Simulation summary

Calculations on a small electron polaron in Li$_{2}$C$_{6}$H$_{4}$O$_{8}$S$_{2}$·2H$_{2}$O in P$\bar{1}$ with r2SCAN+rVV10 yield a trapping energy of 0.66 eV, a level below conduction band of 1.45 eV, a distortion energy of 0.79 eV and a hopping barrier of 0.23 eV.
With r²SCAN, we obtain for a hole trapped by its own lattice distortion in AgO$_{3}$P in P2$_{1}$/c a trapping energy of 0.66 eV, a level above valence band of 1.55 eV and a distortion energy of 0.89 eV.
Calculations on a small electron polaron in As$_{2}$SSe$_{2}$ in C2/m with r2SCAN+rVV10 (remark: no self-trapped carrier was found) yield a trapping energy of 0.00 eV.
With r2SCAN+rVV10, we obtain for a hole trapped by its own lattice distortion in Se$_{2}$Si in P2$_{1}$/c a trapping energy of 0.02 eV, a level above valence band of 0.22 eV and a distortion energy of 0.20 eV.
With r2SCAN+rVV10, we obtain for a small electron polaron in NdS$_{2}$Tl in R$\bar{3}$m (remark: no self-trapped carrier was found) a trapping energy of 0.00 eV.
With r²SCAN, we obtain for a small electron polaron in O$_{4}$SiTi in F$\bar{4}$3m a trapping energy of 0.82 eV, a level below conduction band of 1.84 eV, a distortion energy of 1.02 eV and a hopping barrier of 0.35 eV.
Calculations on a hole trapped by its own lattice distortion in O$_{3}$Sr in Aea2 with r²SCAN yield a trapping energy of 0.87 eV, a level above valence band of 2.12 eV, a distortion energy of 1.25 eV and a hopping barrier of 0.42 eV.
Calculations on a self-trapped electron in Ag2Ga2SeS3 in C2 with r²SCAN (remark: no self-trapped carrier was found) yield a trapping energy of 0.00 eV.
With r²SCAN, we obtain for a hole trapped by its own lattice distortion in B$_{2}$Ca$_{2}$O$_{7}$Si in P$\bar{4}$2$_{1}$m a trapping energy of 1.10 eV, a level above valence band of 2.69 eV and a distortion energy of 1.59 eV.
With r2SCAN+rVV10, we obtain for a hole trapped by its own lattice distortion in Cl$_{9}$Cs$_{5}$Nb$_{2}$S$_{4}$ in Immm a trapping energy of 0.40 eV, a level above valence band of 0.94 eV and a distortion energy of 0.54 eV.
With r²SCAN, we obtain for a small electron polaron in hexagonal Ga$_{2}$S$_{3}$ (remark: no self-trapped carrier was found) a trapping energy of 0.00 eV.
With r²SCAN, we obtain for a hole trapped by its own lattice distortion in FLa$_{3}$Mo$_{4}$O$_{16}$ in P$\bar{1}$ a trapping energy of 1.06 eV, a level above valence band of 2.62 eV and a distortion energy of 1.56 eV.
With r²SCAN, we obtain for a small electron polaron in GeHfO$_{4}$ in I4$_{1}$/a a trapping energy of 0.56 eV, a level below conduction band of 2.04 eV, a distortion energy of 1.48 eV and a hopping barrier of 0.48 eV.
Calculations on a small electron polaron in AlIn$_{3}$P$_{4}$ in P$\bar{4}$3m with r²SCAN (remark: no self-trapped carrier was found) yield a trapping energy of 0.00 eV.
With r²SCAN, we obtain for a small electron polaron in gamma-B$_{3}$BiO$_{6}$ a trapping energy of 0.72 eV, a level below conduction band of 2.01 eV and a distortion energy of 1.29 eV.
With r²SCAN, we obtain for a hole trapped by its own lattice distortion in scheelite-type IKO$_{4}$ a trapping energy of 1.07 eV, a level above valence band of 2.98 eV and a distortion energy of 1.91 eV.